First-principles data

Sb3AlNAs3 in Cm (+3% biaxial strain in the (001) plane) was studied in r2SCAN (remark: doubtful: it relaxed to a cell whose proportions differ from the given one's by over 8%), where its frequency of the lowest Γ-point optical mode (negative values denote imaginary frequencies) equals 21.43 cm^-1. The (101) surface of Ga5Pd in I4/mcm (half a layer of Ga termination above Ga) was studied in r2SCAN, where its mean in-plane tensile surface stress equals 0.0 N/m. AlAgSiSe4 in I-4 was studied in r2SCAN+rVV10, where its per-axis rms displacement of Ag atoms from equilibrium at 298 K equals 0.150 angstrom, its per-axis rms displacement of Al atoms from equilibrium at 298 K equals 0.109 angstrom, its per-axis rms displacement of Si atoms from equilibrium at 298 K equals 0.096 angstrom and its per-axis rms displacement of Se atoms from equilibrium at 298 K equals 0.109 angstrom. Within r2SCAN+rVV10, CrPd3Te8 in C2/m is found to have a single-layer thickness (outermost atoms, center to center) of 3.04 angstrom, an interlayer d-spacing of the bulk of 5.34 angstrom and a shortest interlayer contact of 3.35 angstrom. Within r2SCAN+rVV10, the orthorhombic LaLuO3(100)/rhombohedral NaHoS2(10-14) interface is found to have a separation work of 1.06 J m-2, a shortest interatomic distance across the interface of 2.15 angstrom and an interfacial dipole of -0.367 eV. Within r2SCAN, Ni2NdB2C in I4/mmm is found to have a nickel electric field gradient (Vzz) of 3.30 ×10²¹ V/m², a η of the EFG at Ni of 0.00, a magnitude of e²qQ/h at the Ni site of 12.9 MHz, a highest Ni NQR frequency of 6.47 MHz, a boron electric field gradient (Vzz) of -1.20 ×10²¹ V/m² and a η of the EFG at B of 0.00. Within HSE06, ReSnO3 in R-3 is found to have a calculated energy band gap of 0.8 eV. Within PBEsol, Al4InP3As2 in I-4m2 (remark: without LO-TO splitting) is found to have a highest Γ-point phonon frequency of 439 cm^-1. IrSrGe in P63/mmc was studied in r2SCAN, where its average Bader charge of Sr equals 1.41 e, its average Bader charge of Ir equals -1.36 e and its average Bader charge of Ge equals -0.05 e. C4H4O4N2 in P21/c was studied in r2SCAN+rVV10, where its nearest-neighbour C–H distance equals 1.08 angstrom and its nearest-neighbour O–N distance equals 1.23 angstrom. Ga2NiSr in Cmcm was studied in r2SCAN, where its imaginary part of the dielectric constant due to interband transitions at 0.5 eV equals 56, its imaginary part of the dielectric constant due to interband transitions at 0.75 eV equals 49, its imaginary part of the dielectric constant due to interband transitions at 1 eV equals 29, its imaginary part of the dielectric constant due to interband transitions at 1.25 eV equals 23, its imaginary part of the dielectric constant due to interband transitions at 1.5 eV equals 15 and its imaginary part of the dielectric constant due to interband transitions at 2 eV equals 8.7. Within PBEsol, Ba2H3I in P-3m1 is found to have a mean atomic volume of 22 Å^3/atom. Within r2SCAN+U, Fe7Ca2O11 in C2/m is found to have a slope of Eg versus pressure of -8.2 meV/GPa, a calculated band gap volume deformation potential of 1.37 eV, a calculated volume deformation potential of the minimum direct band gap of 0.48 eV, a logarithmic volume derivative of the magnetic moment of 0.12 and a bulk modulus B of 167 GPa. IrCoMn2Ti2Si2 in P-4m2 was studied in r2SCAN, where its incompressibility equals 248 GPa. graphite (C) in P63/mmc (at 600 K) was studied in r2SCAN+rVV10, where its frequency at 50% cumulative lattice thermal conductivity equals 365 cm^-1 and its frequency at 90% cumulative lattice thermal conductivity equals 757 cm^-1. AgTiZr2N in P4/mmm was studied in r2SCAN, where its mean atomic volume equals 17 Å^3/atom.